| Crystal | Symmetry | System | Functional | Remark | Result |
|---|---|---|---|---|---|
| BaOHBr | Pnma, no. 62 | native H interstitial (H$_\text{i}$), at the chemical potential limit most favorable to the defect | r2SCAN with HSE06 band edges | - | formation energy in the +1 charge state with the Fermi level at the valence band maximum -2.20 eV; formation energy in the -1 charge state with the Fermi level at the valence band maximum 6.12 eV |
| α-NaFeO2-type HfSrN$_{2}$ | R$\bar{3}$m, no. 166 | N-site vacancy (V$_\text{N}$), at the chemical potential limit most favorable to the defect | r2SCAN with HSE06 band edges | further charges may be stable | formation energy in the +3 charge state with the Fermi level at the valence band maximum -2.53 eV; formation energy in the +2 charge state with the Fermi level at the valence band maximum -1.98 eV |
| Ra2In2O5 | Ima2 | interstitial Ra, in the growth that favours it most | r2SCAN with HSE06 band edges | further charges may be stable | formation energy in the +1 charge state with the Fermi level at the valence band maximum 1.37 eV; formation energy in the 0 charge state with the Fermi level at the valence band maximum 3.24 eV |
| BaGa2As2 | P21/c | As vacancy, site 4e at 0.29 0.11 0.97, in the growth that favours it most | r2SCAN+rVV10 with HSE06 band edges | - | formation energy in the -1 charge state with the Fermi level at the valence band maximum 2.57 eV; formation energy in the -2 charge state with the Fermi level at the valence band maximum 4.04 eV; formation energy in the -3 charge state with the Fermi level at the valence band maximum 5.42 eV |
| tetragonal scheelite VBiO$_{4}$ | - | N substitutional on O (N$_\text{O}$), at the chemical potential limit most favorable to the defect | r2SCAN with HSE06 band edges | - | formation energy in the +3 charge state with the Fermi level at the valence band maximum -0.74 eV; formation energy in the +2 charge state with the Fermi level at the valence band maximum 0.23 eV; formation energy in the 0 charge state with the Fermi level at the valence band maximum 3.35 eV; formation energy in the -1 charge state with the Fermi level at the valence band maximum 4.43 eV |
| c-Si | - | Mn interstitial (Mn$_\text{i}$), at the chemical potential limit most favorable to the defect | r2SCAN with HSE06 band edges | - | formation energy in the +1 charge state with the Fermi level at the valence band maximum 1.50 eV; formation energy in the 0 charge state with the Fermi level at the valence band maximum 2.25 eV; formation energy in the -1 charge state with the Fermi level at the valence band maximum 3.47 eV |
| CuMg2AlSe4 | I-42m | Al on Mg's site, in the growth that favours it most | r2SCAN with HSE06 band edges | further charges may be stable | formation energy in the +1 charge state with the Fermi level at the valence band maximum -0.97 eV; formation energy in the -1 charge state with the Fermi level at the valence band maximum 4.47 eV |
| DyPdBi intermetallic | F$\bar{4}$3m, no. 216 | Dy-site vacancy (V$_\text{Dy}$), at the chemical potential limit most favorable to the defect | r2SCAN with HSE06 band edges | - | formation energy in the 0 charge state with the Fermi level at the valence band maximum 1.12 eV; formation energy in the -1 charge state with the Fermi level at the valence band maximum 1.13 eV; formation energy in the -2 charge state with the Fermi level at the valence band maximum 1.17 eV; formation energy in the -3 charge state with the Fermi level at the valence band maximum 1.24 eV |
| 2H-WSe$_{2}$ | - | Ni substitutional on W (Ni$_\text{W}$), at the chemical potential limit most favorable to the defect | r2SCAN+rVV10 with HSE06 band edges | further charges may be stable | formation energy in the +2 charge state with the Fermi level at the valence band maximum 3.22 eV; formation energy in the +1 charge state with the Fermi level at the valence band maximum 2.49 eV; formation energy in the 0 charge state with the Fermi level at the valence band maximum 2.68 eV; formation energy in the -1 charge state with the Fermi level at the valence band maximum 3.33 eV; formation energy in the -2 charge state with the Fermi level at the valence band maximum 4.61 eV; formation energy in the -3 charge state with the Fermi level at the valence band maximum 6.36 eV |
| ordered Mg$_{0.5}$Zn$_{0.5}$Te | P$\bar{4}$m2, no. 115 | Li substitutional on Zn (Li$_\text{Zn}$), at the chemical potential limit most favorable to the defect | r2SCAN+rVV10 with HSE06 band edges | further charges may be stable | formation energy in the 0 charge state with the Fermi level at the valence band maximum 1.04 eV; formation energy in the -1 charge state with the Fermi level at the valence band maximum 1.29 eV |
| Ba$_{8}$Al$_{10}$O$_{41}$B$_{12}$ | P$\bar{1}$, no. 2 | H interstitial (H$_\text{i}$), at the chemical potential limit most favorable to the defect | r2SCAN with HSE06 band edges | - | formation energy in the +1 charge state with the Fermi level at the valence band maximum -2.01 eV; formation energy in the -1 charge state with the Fermi level at the valence band maximum 5.76 eV |
| Hg$_{3}$Se$_{2}$Cl$_{2}$ | I2$_{1}$3, no. 199 | Hg-on-Se antisite (Hg$_\text{Se}$), at the chemical potential limit most favorable to the defect | r2SCAN+rVV10 with HSE06 band edges | - | formation energy in the -4 charge state with the Fermi level at the valence band maximum 12.34 eV |
| cubic SnBaO$_{3}$ | - | Cl substitutional on O (Cl$_\text{O}$), at the chemical potential limit most favorable to the defect | r2SCAN with HSE06 band edges | further charges may be stable | formation energy in the 0 charge state with the Fermi level at the valence band maximum 2.90 eV |
| TiSnO3 | P21/m | Sn on Ti's site, in the growth that favours it most | r2SCAN+rVV10 with HSE06 band edges | further charges may be stable | formation energy in the 0 charge state with the Fermi level at the valence band maximum 0.68 eV |
| Mg$_{2}$SeO$_{3}$F$_{2}$ | Pnma, no. 62 | Sc substitutional on Mg (Sc$_\text{Mg}$), at the chemical potential limit most favorable to the defect | r2SCAN with HSE06 band edges | further charges may be stable | formation energy in the +1 charge state with the Fermi level at the valence band maximum -2.06 eV; formation energy in the 0 charge state with the Fermi level at the valence band maximum 2.25 eV; formation energy in the -1 charge state with the Fermi level at the valence band maximum 6.54 eV |
| strontium yttrium fluoride SrYF$_{5}$ | C2/c, no. 15 | Y-site vacancy (V$_\text{Y}$), at the chemical potential limit most favorable to the defect | r2SCAN with HSE06 band edges | - | formation energy in the +2 charge state with the Fermi level at the valence band maximum 3.54 eV; formation energy in the 0 charge state with the Fermi level at the valence band maximum 5.85 eV; formation energy in the -1 charge state with the Fermi level at the valence band maximum 7.59 eV; formation energy in the -2 charge state with the Fermi level at the valence band maximum 9.48 eV; formation energy in the -3 charge state with the Fermi level at the valence band maximum 12.20 eV |